Calculated properties

- LaP5 [P2_1/m], neutral lanthanum vacancy, 2e site (0.12, 0.25, 0.47), under La-rich conditions: r2SCAN defect formation enthalpy ΔHf 6.19 eV
- Eu2O8SV [I-4m2]: r2SCAN mass per unit volume 5.09 g/cm3
- AsPSiZn [I2_12_12_1], arsenic vacancy: r2SCAN with HSE06 band edges zero-phonon line (ZPL) for hole capture at q = -1 0.95 eV, Franck–Condon shift for hole capture at charge -1 0.43 eV, average phonon energy for hole capture in charge state -1 14 meV, Huang–Rhys factor S (lower bound, hole capture, q = -1) 31.8, classical energy barrier for hole capture by multiphonon emission at charge -1 0.15 eV, luminescence peak if a centre of charge -1 captures a hole radiatively 0.51 eV
- CsCl-type OSr: LDA (remark: doubtful) direction-averaged hole mass mh (harmonic mean) 0.753 m₀
- Ag0.25Hf0.75 [P6_3/mmc], disordered solid solution: r2SCAN energy of mixing 81.4 meV/atom, alloy interaction parameter 0.434 eV per shared site, mass per unit volume 12.78 g/cm3, V/V_Vegard − 1 -0.5 %
- C10H11Cl4CuN3 [P-1]: r2SCAN+rVV10 shifted to the HSE06 gap RI (long-wavelength limit) 1.81, electronic contribution to the dielectric constant 3.27, refractive index at 589 nm 1.87, long-wavelength birefringence 0.359, birefringence (λ = 589 nm) 0.421, threshold energy for direct absorption of 1 per micrometer 2.75 eV
- BaO(100) with a Ba2MgWO6(100) overlayer: r2SCAN+rVV10 work of separation 2.72 J/m2, shortest interatomic distance across the interface 1.99 Å, interfacial dipole energy 2.46 eV
- CuAu-ordered AlAs2Ga [P-4m2], gallium vacancy, at the chemical potential limit most favorable to the defect: r2SCAN with HSE06 band edges (remark: further charges may be stable) midgap formation energy 2.58 eV
- BaF6Fr2Pb [R3]: PBEsol (remark: doubtful) direction-averaged hole mass mh (harmonic mean) 1.095 m₀
- Nb2PdS4Se2 [C2/m], negative charge carriers (e⁻): r2SCAN+SOC (remark: The undoped crystal's own electrons and holes change the coefficient by 10 μV/K or more up to 10²¹ per cm³ at 300 K, up to 10²¹ at 600 K and up to 10²¹ at 900 K, and the second set's often at heavier doping and lower temperature too. Those values hang on the overlap, and on giving electrons and holes the same relaxation time. r2SCAN can close a real gap) Seebeck coefficient α for a doping density of 1e+19/cm³ at room temperature -6 uV/K, Seebeck coefficient α for a doping density of 1e+20/cm³ at room temperature -5 uV/K, Seebeck coefficient α for a doping density of 1e+21/cm³ at room temperature -1 uV/K
- diamond cubic Si [Fd-3m], Au on Si's site next to Sn on Si's site: r2SCAN (remark: at or just beyond a band edge in HSE06) (+2/+1) thermodynamic transition level above the valence band edge -0.15 eV
- SrP2S6 [C2/c]: r2SCAN+SOC magnitude of the valence-band spin splitting 0.00 meV, coefficient α of the SOC-induced valence-band spin splitting 0.00 eV Å, CB spin splitting 0.00 meV, conduction-band spin-splitting coefficient α 0.00 eV Å
- glassy As19Ge6Se7Te68: r2SCAN with HSE06's shift (remark: a learned potential made the glass; this method failed a lab check: Tauc gap, between like materials) calculated Tauc bandgap Eg 0.648 eV
- AlFeHfPd [F-43m]: r2SCAN real part of the dielectric constant at a wavelength of 633 nm 3.8, ε″(633 nm) 14
- K2LiP [R3m]: WC (remark: doubtful) direction-averaged hole mass mh (harmonic mean) 0.412 m₀
- Co2Rh3Ru3 [Pmm2], under +4.5% shear between [010] and [001]: SCAN+rVV10 density of states within about 0.2 eV of the Fermi energy 1.014 states/eV per atom, spin polarization near the Fermi level 4.56 %, largest on-site spin moment 1.959 μ_B